Calculations on Cd4SeTeS2 (No. 38) ((100)-plane biaxial strain: +1.6%) with r²SCAN yield a strain-induced change in total energy of 3.266 meV per atom and a half-trace of the in-plane stress tensor (compression negative) of 1.284 GPa.
With GFN1-xTB (tight binding), we obtain for anatase TiO2 (+2% biaxial strain in (100), no Poisson relaxation) a strain-induced change in total energy of 6.155 meV per atom and a half-trace of the in-plane stress tensor (compression negative) of 4.568 GPa.
Calculations on SrZnO2 (No. 166) ((10-10)-plane biaxial strain: +2%) with PBEsol yield a strain-induced change in total energy of 6.250 meV per atom and a half-trace of the in-plane stress tensor (compression negative) of 2.686 GPa.